DFT results

We ran r2SCAN with HSE06 band edges on Zn-site Co in ZnInGaO4 in R3m, rhombohedral and found that its no-phonon line energy for hole trapping by the defect in charge state 0 is 1.98 eV, its dFC (hole capture, initial charge state 0) is 0.75 eV, its average phonon energy for hole capture in charge state 0 is 61 meV, its lower limit on the Huang–Rhys factor for hole capture by a center of charge 0 is 12.2, its classical hole capture barrier from the configuration coordinate diagram (initial charge 0) is 0.51 eV and its luminescence band maximum for radiative capture of a hole by the defect with charge 0 is 1.23 eV.

When vanadium-site Si in V2O5 in Pnma, orthorhombic (Wyckoff 4c, x = 0.07, y = 0.25, z = 0.11) is calculated with r2SCAN+rVV10 with HSE06 band edges (remark: further charges may be stable), the no-phonon line energy for hole trapping by the defect in charge state -1 is 1.88 eV.

We ran HSE on O vacancy in alpha-NbO2 in I41/a (site 16f at 0.12 0.01 0.26) (remark: further charges may be stable; The perfect crystal gains by a distortion that a defect or a carrier set off in another calculation, so it is probably unstable at 0 K, and these numbers are for the undistorted form) and found that its no-phonon line energy for hole trapping by the defect in charge state 0 is 0.81 eV, its dFC (hole capture, initial charge state 0) is 0.41 eV, its average phonon energy for hole capture in charge state 0 is 55 meV, its classical hole capture barrier from the configuration coordinate diagram (initial charge 0) is 0.10 eV, its luminescence band maximum for radiative capture of a hole by the defect with charge 0 is 0.40 eV and its PL band width W(300 K) for hole capture by the 0 state is 0.40 eV.

When Sc-site Mn in AgScS2 in P-3m1, trigonal is calculated with r2SCAN with HSE06 band edges, the E_ZPL (electron capture, initial charge 0) is 1.19 eV, the Franck–Condon relaxation energy on electron trapping by the 0 charge state is 0.42 eV, the average phonon energy for electron capture in charge state 0 is 30 meV and the PL peak position for radiative electron capture by the 0 charge state is 0.77 eV.

When a N vacancy in chalcopyrite CaGeN2 is calculated with r2SCAN with HSE06 band edges (remark: The perfect crystal gains by a distortion that a defect or a carrier set off in another calculation, so it is probably unstable at 0 K, and these numbers are for the undistorted form), the no-phonon line energy for hole trapping by the defect in charge state 0 is 2.32 eV, the dFC (hole capture, initial charge state 0) is 0.86 eV, the average phonon energy for hole capture in charge state 0 is 49 meV, the lower limit on the Huang–Rhys factor for hole capture by a center of charge 0 is 17.6, the classical hole capture barrier from the configuration coordinate diagram (initial charge 0) is 0.61 eV and the luminescence band maximum for radiative capture of a hole by the defect with charge 0 is 1.46 eV.

When a Sn vacancy in chalcopyrite MgSnAs2 is calculated with r2SCAN+rVV10 with HSE06 band edges (remark: further charges may be stable), the E_ZPL (electron capture, initial charge +1) is 1.00 eV, the Franck–Condon relaxation energy on electron trapping by the +1 charge state is 0.34 eV, the PL peak position for radiative electron capture by the +1 charge state is 0.65 eV and the PL band width W(300 K) for electron capture by the +1 state is 0.32 eV.

When S-site Br in laurite (RuS2) is calculated with r2SCAN with HSE06 band edges (remark: further charges may be stable), the no-phonon line energy for hole trapping by the defect in charge state 0 is 1.57 eV, the dFC (hole capture, initial charge state 0) is 0.20 eV, the average phonon energy for hole capture in charge state 0 is 39 meV, the lower limit on the Huang–Rhys factor for hole capture by a center of charge 0 is 5.0, the classical hole capture barrier from the configuration coordinate diagram (initial charge 0) is 2.42 eV and the luminescence band maximum for radiative capture of a hole by the defect with charge 0 is 1.37 eV.

We ran r2SCAN+rVV10 with HSE06 band edges on Se-site F in AgAlTeSe in I2_12_12_1, orthorhombic and found that its E_ZPL (electron capture, initial charge 0) is 1.21 eV, its Franck–Condon relaxation energy on electron trapping by the 0 charge state is 0.34 eV, its average phonon energy for electron capture in charge state 0 is 27 meV, its lower bound on the HR factor for electron capture at charge 0 is 12.6, its classical electron capture barrier for charge state 0 is 0.55 eV and its PL peak position for radiative electron capture by the 0 charge state is 0.87 eV.

When N-site S in AlN in Fm-3m, cubic is calculated with r2SCAN with HSE06 band edges, the no-phonon line energy for hole trapping by the defect in charge state 0 is 5.52 eV, the dFC (hole capture, initial charge state 0) is 0.50 eV, the average phonon energy for hole capture in charge state 0 is 97 meV, the lower limit on the Huang–Rhys factor for hole capture by a center of charge 0 is 5.2, the classical hole capture barrier from the configuration coordinate diagram (initial charge 0) is 12.51 eV and the luminescence band maximum for radiative capture of a hole by the defect with charge 0 is 5.01 eV.

We ran r2SCAN with HSE06 band edges on a Ge vacancy in wurtzite-stannite Cu2HgGeS4 in Pmn2_1, orthorhombic (remark: further charges may be stable) and found that its no-phonon line energy for hole trapping by the defect in charge state +1 is 0.60 eV, its dFC (hole capture, initial charge state +1) is 0.22 eV, its average phonon energy for hole capture in charge state +1 is 20 meV, its lower limit on the Huang–Rhys factor for hole capture by a center of charge +1 is 10.9, its classical hole capture barrier from the configuration coordinate diagram (initial charge +1) is 0.17 eV and its luminescence band maximum for radiative capture of a hole by the defect with charge +1 is 0.39 eV.

We ran r2SCAN with HSE06 band edges on an O vacancy in Ba2DyNbO6 in Fm-3m, cubic (remark: further charges may be stable; The perfect crystal gains by a distortion that a defect or a carrier set off in another calculation, so it is probably unstable at 0 K, and these numbers are for the undistorted form) and found that its no-phonon line energy for hole trapping by the defect in charge state +1 is 3.47 eV, its dFC (hole capture, initial charge state +1) is 1.05 eV, its average phonon energy for hole capture in charge state +1 is 53 meV, its lower limit on the Huang–Rhys factor for hole capture by a center of charge +1 is 19.8, its classical hole capture barrier from the configuration coordinate diagram (initial charge +1) is 1.38 eV and its luminescence band maximum for radiative capture of a hole by the defect with charge +1 is 2.42 eV.

We ran r2SCAN with HSE06 band edges on S-site F in Li2CdSnS4 in Pmn2_1, orthorhombic (site at 0 0.34 0.11, multiplicity 2, Wyckoff letter a) (remark: further charges may be stable) and found that its no-phonon line energy for hole trapping by the defect in charge state -1 is 1.92 eV, its dFC (hole capture, initial charge state -1) is 0.89 eV, its average phonon energy for hole capture in charge state -1 is 21 meV, its lower limit on the Huang–Rhys factor for hole capture by a center of charge -1 is 43.1, its classical hole capture barrier from the configuration coordinate diagram (initial charge -1) is 0.29 eV and its luminescence band maximum for radiative capture of a hole by the defect with charge -1 is 1.02 eV.

When H in an interstitial position in CuAlTeS in Cc, monoclinic is calculated with r2SCAN with HSE06 band edges, the E_ZPL (electron capture, initial charge 0) is 1.54 eV, the Franck–Condon relaxation energy on electron trapping by the 0 charge state is 0.35 eV, the average phonon energy for electron capture in charge state 0 is 88 meV, the classical electron capture barrier for charge state 0 is 1.00 eV, the PL peak position for radiative electron capture by the 0 charge state is 1.19 eV and the PL band width W(300 K) for electron capture by the 0 state is 0.43 eV.

When N-site B in α-Si3N4 (site at 0 0 0.29, multiplicity 2, Wyckoff letter a) is calculated with HSE, the no-phonon line energy for hole trapping by the defect in charge state -1 is 4.03 eV, the dFC (hole capture, initial charge state -1) is 1.36 eV, the average phonon energy for hole capture in charge state -1 is 67 meV, the lower limit on the Huang–Rhys factor for hole capture by a center of charge -1 is 20.4, the classical hole capture barrier from the configuration coordinate diagram (initial charge -1) is 1.30 eV and the luminescence band maximum for radiative capture of a hole by the defect with charge -1 is 2.67 eV.

When H in an interstitial position in tetragonal perovskite BaTiO3 is calculated with DD-RSH-CAM (remark: By its imaginary polar vibration the perfect crystal would distort at 0 K, and these numbers are for the undistorted form), the no-phonon line energy for hole trapping by the defect in charge state 0 is 3.44 eV, the dFC (hole capture, initial charge state 0) is 0.97 eV and the PL band width W(300 K) for hole capture by the 0 state is 0.71 eV.

We ran r2SCAN+rVV10 with HSE06 band edges on Mg-site Ni in ordered Mg0.25Hg0.75Se in P-43m, cubic and found that its E_ZPL (electron capture, initial charge +1) is 0.54 eV, its Franck–Condon relaxation energy on electron trapping by the +1 charge state is 0.23 eV, its average phonon energy for electron capture in charge state +1 is 18 meV, its lower bound on the HR factor for electron capture at charge +1 is 12.9, its classical electron capture barrier for charge state +1 is 0.11 eV and its PL peak position for radiative electron capture by the +1 charge state is 0.31 eV.